First-principles data

Q: What does BLYP+D3 give for cesium tin iodide (CsSnI3) in R-3m?
A: The unit cell volume (hexagonal axes) is 737.3 Å³ and the number of atoms in the cell is 15.

Task: estimate the LAK result for Pd2YSi2 in I4/mmm.
Answer: unit cell volume 174.9 Å³ and number of atoms in the cell 10

Task: estimate the PET-MAD-S 1.6 (machine-learned potential) result for HgBaSe2 in Amm2.
Answer: unit cell volume (16 atoms) 512.2 Å³

Task: estimate the PBE+D3 result for malayaite (SnCaSiO5).
Answer: unit cell volume 395.8 Å³ and number of formula units Z 4